{"compound": "hexagonal lutetium niobium nitride LuNbN2", "space_group": "#194", "method": "TM", "conventional cell volume [Å³]": 92.79, "number of formula units Z": 2}
{"compound": "trigonal BaBiAsO6", "space_group": "#149", "method": "r²SCAN", "cell volume [Å³]": 139.6, "number of formula units Z": 1}
{"compound": "tetragonal Ga4GeSb2Te", "space_group": "#121", "method": "r²SCAN", "cell volume V [Å³]": 443.2, "number of atoms in the cell": 16}
{"compound": "3C-SiC", "space_group": "F-43m", "method": "GGA-PBEsol", "volume of the conventional unit cell (Z = 4) [Å³]": 83.14}
{"compound": "Sc2MoNi9", "space_group": "P4/mmm", "method": "r²SCAN", "unit cell volume [Å³]": 145.1, "number of atoms in the cell": 12}
{"compound": "rhombohedral Sr2AgO2Br", "space_group": "#166", "method": "GGA-PBEsol", "cell volume (hexagonal axes, 18 atoms) [Å³]": 408.1}
{"compound": "monoclinic Na3Zn2SbO6", "space_group": "#12", "method": "r²SCAN", "unit cell volume [Å³]": 265.9, "number of atoms in the cell": 24}
{"compound": "hexagonal silver(I) chloride", "space_group": "#194", "method": "GFN1-xTB (tight binding)", "unit-cell volume [Å³]": 103.5, "number of formula units Z": 2, "volume per atom [Å³]": 25.86}
{"compound": "cubic tungsten triselenide", "space_group": "#221", "method": "PBE+D3(BJ)", "unit-cell volume (4 atoms) [Å³]": 117.8}
{"compound": "wurtzite copper(I) hydride", "method": "PBEsol+D3(BJ)", "conventional cell volume (4 atoms) [Å³]": 29.69}
{"compound": "triclinic In3Ga2AlP2As4", "space_group": "#1", "method": "LDA", "volume of the unit cell (Z = 1) [Å³]": 286.1, "volume per atom [Å³]": 23.84}
{"compound": "monoclinic ordered Mg0.25Cd0.25Zn0.5O", "space_group": "#10", "method": "GGA-PBEsol", "unit-cell volume [Å³]": 84.46, "number of atoms in the cell": 8}
{"compound": "tetragonal Ru-Co compound RuCo4", "space_group": "#87", "method": "PET-OMat-S (machine-learned potential)", "volume of the unit cell [Å³]": 113.6, "number of formula units Z": 2, "volume per atom [Å³]": 11.36}
{"compound": "rock-salt SrO", "space_group": "Fm-3m", "method": "rigid-ion Morse (force field)", "unit cell volume (8 atoms) [Å³]": 136.2, "volume per atom [Å³]": 17.03}
{"compound": "monoclinic SrFePO5", "space_group": "#5", "method": "PBE+U", "unit-cell volume (Z = 6) [Å³]": 674.9}
{"compound": "cubic lithium indium antimonide Li2InSb", "space_group": "#225", "method": "r²SCAN+rVV10", "unit cell volume [Å³]": 330.6, "number of atoms in the cell": 16}